Simulation summary

formula & symmetry & case & functional & remark & result \\
\hline
orthorhombic FeVB & Cmcm & - & r²SCAN & - & calculated band gap 0.00 eV \\
orthorhombic Ca$_{10}$Ge$_{16}$B$_{6}$O$_{51}$ & Pba2 & - & r²SCAN+D4 & - & average volume per atom 11.2 A^3/atom \\
hexagonal LiN$_{3}$·H$_{2}$O & P6$_{3}$/mcm & mobile holes (h⁺) & HSE06 + SOC & - & Seebeck coefficient at 600 K and a carrier concentration of 1e+18 cm⁻³ 678 μV K⁻¹; Seebeck coefficient at 600 K and a carrier concentration of 1e+19 cm⁻³ 480 μV K⁻¹; Seebeck coefficient at 600 K and a carrier concentration of 1e+20 cm⁻³ 284 μV K⁻¹; Seebeck coefficient at 600 K and a carrier concentration of 1e+21 cm⁻³ 113 μV K⁻¹ \\
orthorhombic Fe$_{2}$CaSrO$_{5}$ & Pna2$_{1}$ & - & r²SCAN+U & - & mean Bader effective charge Q$_{B}$ of Sr 1.60 e; mean Bader effective charge Q$_{B}$ of Ca 1.59 e; mean Bader effective charge Q$_{B}$ of Fe 1.81 e; mean Bader effective charge Q$_{B}$ of O -1.36 e \\
Fe(110) deposited on B-ended ScB$_{2}$(11$\bar{2}$1) & - & - & r²SCAN+rVV10 & - & interfacial work of separation 4.68 J m-2; W$_{adh}$ (upper limit 2 × metal surface energy) 4.68 J m-2; equilibrium contact angle 50 deg; interlayer distance at the interface 1.37 Å \\
monoclinic MoMgCa$_{2}$O$_{6}$ & C2/m & - & r²SCAN & - & ΔH$_{f}$ -2.87 eV/atom \\
Mg2HfSn3I14 & P1 & - & HSE & - & average volume per atom 44.7 A^3/atom \\
tetragonal AlGa$_{6}$ & P4/nbm & - & r²SCAN & - & Re(ε) at 633 nm -48; imaginary relative permittivity (2nk) at 633 nm 36 \\
monoclinic FeSc$_{3}$Si$_{3}$ & C2/m & Ti substituting for Sc (10-fold site), 1 in every 18 substituted & HSE & - & substitution energy 0.36 eV \\
trigonal AuPd$_{2}$Sr$_{6}$ & P$\bar{3}$1m & - & r²SCAN & - & lightness in the CIE L*a*b* color space 84; CIE a* -7; color parameter b* 16; CIELAB chroma C* 18 \\
TaRh & P4/mmm & - & r²SCAN & - & (ρλ)_max (worst transport axis) 6.33 ×10⁻¹⁶ Ω m² \\
La2AgGa & P4/mmm & - & r²SCAN & - & EFG V$_{zz}$ (Ga) -5.15 ×10²¹ V/m²; η of the EFG at Ga 0.00; Ga quadrupolar coupling constant C$_{Q}$ (absolute value) 21.3 MHz; highest ν$_{NQR}$(Ga) 10.6 MHz \\
hexagonal ZrN (zirconium(III) nitride) & P6$_{3}$/mmc & - & r²SCAN & - & elastic constant C$_{11}$ 503 GPa; elastic constant C$_{12}$ 148 GPa; elastic constant C$_{13}$ 121 GPa; elastic constant C$_{33}$ 548 GPa; elastic constant C$_{44}$ 116 GPa \\
triclinic SrMoO$_{3}$ (strontium molybdenum trioxide) & P$\bar{1}$ & - & r²SCAN+U and HSE06 & - & largest ω$_{LO}$ among the polar modes 716 cm^-1 \\
rhombohedral Ga$_{6}$InN$_{4}$As$_{3}$ & R3m & biaxial ε$_{∥}$ = +1%, (0001) plane & GGA-PBEsol & - & average volume per atom 16.7 A^3/atom \\
Ga3AlP2Sb2 & Pmm2 & - & GGA-PBEsol & - & bulk modulus K 65 GPa \\
orthorhombic ZnMgRbF$_{6}$ & Imma & - & r²SCAN & - & mean Bader effective charge Q$_{B}$ of Rb 0.94 e; mean Bader effective charge Q$_{B}$ of Mg 1.79 e; mean Bader effective charge Q$_{B}$ of Zn 1.73 e; mean Bader effective charge Q$_{B}$ of F -0.74 e \\
SrGe3S4 & Pm & - & r²SCAN & - & EFG V$_{zz}$ (Sr) -5.04 ×10²¹ V/m²; η of the EFG at Sr 0.53; Sr quadrupolar coupling constant C$_{Q}$ (absolute value) 37.2 MHz; highest ν$_{NQR}$(Sr) 6.06 MHz \\
orthorhombic Pd$_{6}$NiCo$_{2}$ & Fmmm & - & r²SCAN & - & Co local moment 2.27 μ_B; Ni local moment 1.02 μ_B \\
Al(111) on N-ended Ta2N(−12−11) (ε-Fe2N structure) & - & - & r²SCAN+rVV10 & this method failed its lab check & interfacial work of separation 2.56 J m-2; W$_{adh}$ (upper limit 2 × metal surface energy) 2.06 J m-2; equilibrium contact angle 0 deg \\
NaBaYWO6 & F-43m & - & B1WC & - & calculated lowest direct bandgap 3.812 eV \\
cubic PtMgScLi & F$\bar{4}$3m & - & r²SCAN & - & shortest Li–Sc distance 2.81 Å; shortest Mg–Pt distance 2.81 Å; shortest Sc–Pt distance 2.81 Å \\
tetragonal NbZr$_{2}$ScO$_{8}$ & I$\bar{4}$ & - & SevenNet-0+D3(BJ) (machine-learned potential) & - & lowest optical phonon frequency at Γ (imaginary shown as negative) 91.91 cm^-1 \\
triclinic V$_{2}$NpLi$_{3}$Se$_{6}$ & P$\bar{1}$ & - & r²SCAN & - & electron effective mass for density of states calculations 11 mₑ; effective density of states for electrons at T = 300 K 9.5e+20 cm⁻³; energy separation to the next conduction band of the same spin 0.41 eV; absolute energy difference between the majority- and minority-spin conduction band edges 0.99 eV; hole effective mass 2.8 mₑ; m*$_{DOS}$,h 1.9 mₑ \\